Computed values

Formula & Space group & Functional & Result \\
\hline
monoclinic GeSi2N4 & Pm, no. 6 & PET-OMat-S (machine-learned potential) & volume of the unit cell 158.1 Å³; number of atoms in the cell 14 \\
orthorhombic In3BN4 & Cmc21, no. 36 & PBE & conventional cell volume (Z = 4) 406.7 Å³; volume per atom 12.71 Å³ \\
orthorhombic intermetallic La2Cu2Cd & Immm, no. 71 & optB88-vdW & cell volume 234.5 Å³; number of formula units Z 2 \\
tetragonal intermetallic Co2NiAl & I-4m2, no. 119 & LDA & conventional cell volume (Z = 2) 84.50 Å³ \\